{"formula": "Ba2Rh2Si (barium rhodium silicide)", "sg": "No. 15", "xc": "r²SCAN", "absorption of a small sphere in water (400 to 700 nm) [μm²/μm³]": 17, "absorption of a small sphere in water (700 to 1350 nm) [μm²/μm³]": 6.1}
{"formula": "La6PSe3S2", "sg": "No. 12", "xc": "r2SCAN+rVV10", "absorption of a small sphere in water (400 to 700 nm) [μm²/μm³]": 21, "absorption of a small sphere in water (700 to 1350 nm) [μm²/μm³]": 25}